## Co3NCl2I in Pm
rVV10 results
remark: doubtful
frequency of the lowest Γ-point optical mode (negative values denote imaginary frequencies): 38.20 1/cm

## LaNi4Pd in Cmmm
DFT (r2SCAN) results
5d orbital population per La atom (occupied states): 2.4
mean energy of the filled lanthanum 5d states measured from the Fermi level: -2.92 eV
4f orbital population per La atom (occupied states): 0.2
mean energy of the filled lanthanum 4f states measured from the Fermi level: -1.94 eV
3d orbital population per Ni atom (occupied states): 8.8
mean energy of the filled nickel 3d states measured from the Fermi level: -1.86 eV

## I-42d ZnSiAs2(100) on Fd-3m MgAl2O4(100)
r2SCAN+rVV10 with HSE06 band edges results
valence-band edge of ZnSiAs2 above that of MgAl2O4: 4.21 eV
conduction-band edge of ZnSiAs2 above that of MgAl2O4: -1.37 eV

## Mg2CdZnSe4 in I-42m, electrons as charge carriers
r2SCAN with spin–orbit coupling results
Seebeck coefficient (1e+18 cm⁻³ doping, 600 K): -361 μV/K
Seebeck coefficient (1e+19 cm⁻³ doping, 600 K): -176 μV/K
Seebeck coefficient (1e+20 cm⁻³ doping, 600 K): -55 μV/K

## Li2UO4 in Pnma, hole carriers
HSE06 with spin–orbit coupling results
remark: The holes are so heavy that they may hop rather than move in bands, which the calculation assumes
Seebeck coefficient (1e+18 cm⁻³ doping, 900 K): 823 μV/K
Seebeck coefficient (1e+19 cm⁻³ doping, 900 K): 625 μV/K
Seebeck coefficient (1e+20 cm⁻³ doping, 900 K): 427 μV/K
Seebeck coefficient (1e+21 cm⁻³ doping, 900 K): 228 μV/K

## Fm-3m Au(110) on Fm-3m Rb2O(111)
r2SCAN+rVV10 results
remark: this method failed a lab check: work of separation
ideal work of separation: 0.753 J/m2

## Mn5Si3-type Y5Si3
PET-MAD (a learned potential that was trained on r2SCAN), at its own relaxed structure and not DFT's results
volume: 25 Å³/atom

## ZrTi2NbGe2 in P4mm
PET-OMat-S (machine-learned potential) results
frequency of the lowest Γ-point optical mode (negative values denote imaginary frequencies): 110.8 1/cm

## Nb5Ge4 in Pnma
DFT (PBEsol) results
volume: 16 Å³/atom

## Ta7Co in Pm-3
DFT (PBEsol) results
near-Fermi-level density of states (DOS, window half-width ≈ 0.2 eV): 1.003 states/eV per atom
GH: 78.54 GPa
Young's modulus (Voigt–Reuss–Hill average): 210.0 GPa
single-crystal elastic constant C11: 349.9 GPa
single-crystal elastic constant C12: 147.0 GPa
single-crystal elastic constant C44: 66.12 GPa

## CrNb9O6 in P4mm
DFT (r2SCAN) results
magnetic moment: 0.0 μB/atom

## NaCaLa(O2)F4 in Cm
DFT (PBEsol) results
calculated bandgap energy: 3.8 eV